Calculated properties

We ran r²SCAN on Hf2GaP (P63/mmc) and found that its unit cell volume (8 atoms) is 151.8 Å³. When BiTeI (bismuth telluroiodide) (P3m1, trigonal) is calculated with r²SCAN, the unit cell volume is 121.7 Å³, the number of atoms in the cell is 3 and the volume per atom is 40.57 Å³. We ran GGA-PBEsol on Zr2NbN3 (P-3m1) and found that its unit cell volume is 68.01 Å³ and its number of atoms in the cell is 6. We ran GGA-PBEsol on Ca3MgAl16 (Pm) and found that its unit cell volume is 398.4 Å³ and its number of formula units Z is 1. When NbTaS₈ (P422, tetragonal) is calculated with PET-OMat-S (machine-learned potential), the unit cell volume is 186.4 Å³, the number of formula units Z is 1 and the volume per atom is 18.64 Å³. When MoCoRhCu (I-4m2) is calculated with r2SCAN+rVV10, the unit cell volume is 100.4 Å³, the number of formula units Z is 2 and the volume per atom is 12.55 Å³. When LiNiPO₄ (lithium nickel phosphate) (Pnma, orthorhombic) is calculated with HSEsol, the unit cell volume (28 atoms) is 266.8 Å³. We ran r²SCAN on GaPd (Pnma, orthorhombic) and found that its unit cell volume is 125.2 Å³ and its number of formula units Z is 4. When Fe₆MgGe₄ (R3̄m, rhombohedral) is calculated with GGA-PBEsol, the unit cell volume (hexagonal axes, 33 atoms) is 415.4 Å³ and the volume per atom is 12.59 Å³. When ScTa₂Mg₂ (I4/mmm, tetragonal) is calculated with MS2, the unit cell volume (Z = 2) is 197.8 Å³. We ran PET-OMat-S (machine-learned potential) on Pt2PdCoSi4 (Pm) and found that its unit cell volume is 114.8 Å³ and its number of atoms in the cell is 8. When CrLaCaO₄ (Cmcm, orthorhombic) is calculated with PBE+U, the unit cell volume is 367.4 Å³ and the number of atoms in the cell is 28. We ran r²SCAN on AlGa₄InN₆ (P3m1, trigonal) and found that its unit cell volume (Z = 1) is 143.1 Å³ and its volume per atom is 11.92 Å³. We ran r2SCAN+rVV10 on ULaRbS₄ (Imma, orthorhombic) and found that its unit cell volume (Z = 4) is 906.6 Å³. When calcium metagermanate perovskite (Pnma, orthorhombic) is calculated with rigid-ion Morse (force field), the unit cell volume is 209.5 Å³ and the number of atoms in the cell is 20. When CrMnMg₆O₈ (P4/mmm, tetragonal) is calculated with r2SCAN+U, the unit cell volume (Z = 1) is 155.8 Å³ and the volume per atom is 9.740 Å³.